DFT results

At the r2SCAN+D3(BJ)-ATM level, selenium substituting for fluorine (2-fold site) in a sheet of PtOF2 (1 out of 16) (remark: doubtful) shows an ionization energy of 7.75 eV.

According to hybrid DFT (HSE06), the (10-10) surface of hexagonal La3ZnAlS7 [P63, hexagonal] (terminated by half a layer of Zn over S, from the bulk band edges) has a surface ionization energy of 6.11 eV.

At the DFT (r2SCAN) level, the (110) surface of tetragonal Ag2CuAsS4 [I-4, tetragonal] (terminated by half a layer of AgCu over S, from the bulk band edges) shows a surface ionization energy of 5.54 eV.

According to HISS+SOC, the (110) surface of orthorhombic YSO [Cmce, orthorhombic] (thickness t = 10.2 Å) has a surface ionization energy of 5.04 eV.

According to r2SCAN+rVV10, the (010) surface of monoclinic UO2(SO4) [P21/c, monoclinic] has a surface ionization energy of 7.79 eV.

At the r2SCAN+U level, the (310) surface of tetragonal GaMoO4 [I41md, tetragonal] (terminated by 2 O over GaMo, from the bulk band edges) shows a surface ionization energy of 6.84 eV.

At the hybrid DFT (HSE06) level, the (021) surface of orthorhombic CsDyCdTe3 [Cmcm, orthorhombic] (terminated by half a layer of Dy over Te, from the bulk band edges) (remark: 4f levels left out) shows a surface ionization energy of 4.23 eV.

At the hybrid DFT (HSE06) level, the (001) surface of tetragonal NbN [I41md, tetragonal] (terminated by N over Nb, from the bulk band edges) shows a surface ionization energy of 5.56 eV.

At the hybrid DFT (HSE06) level, the (10-1) surface of Cr(BF4)2 [C2/c] (ending in F over F and B, from the bulk band edges) shows a surface ionization energy of 8.13 eV.

According to DFT (r2SCAN), the (101) surface of orthorhombic PrAsTe [Pnma, orthorhombic] (remark: 4f levels left out) has a surface ionization energy of 4.20 eV.

According to hybrid DFT (HSE06), the (13-40) surface of Tl3AsO4 [P63] (ending in half a plane of Tl2O2 over 2 Tl, AsO3, half a plane of Tl2O2 and 2 Tl, from the bulk band edges) has a surface ionization energy of 5.81 eV.

At the DFT (r2SCAN) level, the (100) surface of tetragonal AgAlGeO4 [I-4, tetragonal] (terminated by half a layer of O over O, from the bulk band edges) shows a surface ionization energy of 7.79 eV.